DFT results

formula	symmetry	theory	result
HfMo4C5	R-3m	PBEsol	cell volume (hexagonal axes, 30 atoms) 313.5 Å³
Al5AgSe8	F-43m, cubic	PET-MAD-S 1.6 (machine-learned potential)	volume of the unit cell 1226 Å³; number of formula units Z 4; volume per atom 21.89 Å³
Ga2PAs	R3m	LDA	unit cell volume (hexagonal axes) 498.2 Å³; number of formula units Z 6
inverse perovskite InSc3N	-	r2SCAN	volume of the unit cell (5 atoms) 88.39 Å³; volume per atom 17.68 Å³
Mg2Cd2S3Se	Pmm2, orthorhombic	r2SCAN	unit cell volume 198.6 Å³; number of formula units Z 1
Ga5CoY	P4/mmm, tetragonal	r2SCAN+rVV10	cell volume 117.1 Å³; number of atoms in the cell 7
Ni (nickel)	-	PBEsol	unit-cell volume 41.49 Å³; number of atoms in the cell 4; volume per atom 10.37 Å³
RhLuH6	R-3m, rhombohedral	r2SCAN	unit cell volume (hexagonal axes, Z = 3) 188.8 Å³